Calculated properties

Task: estimate the r2SCAN with HSE06 band edges result for an O self-interstitial in Ruddlesden-Popper Sr₂SnO₄ in I4/mmm.
Answer: donor level (+/0) above E_v 0.88 eV, donor level (+/0) below E_c 3.63 eV, transition level (0/2-) above E_v 2.53 eV and transition level (0/2-) below E_c 1.98 eV